First-principles data

MgHgCd2Se4 (I-42m), La on Hg's site, in the growth that favours it most / r²SCAN+rVV10 with HSE06 band edges / ΔEf(q = +1) with the Fermi energy at the VBM 0.27 eV / ΔEf(q = 0) with the Fermi energy at the VBM 1.86 eV
BaMnSe3Zn (Cmcm, no. 63) / r²SCAN+rVV10 / max. atomic-sphere spin moment ms 4.46 Bohr magnetons / energy difference E_non-AM − EAM between the most stable non-altermagnetic and altermagnetic orders -0.5 meV per magnetic atom
Al3GaN2P2 (P3m1, no. 156) / GGA-PBEsol / theoretical bandgap 0.00 eV
AlMgPt2 (P4/mmm, no. 123), (110) face, 10.2 Å thin film / r²SCAN / surface energy per unit area 1.56 J/m²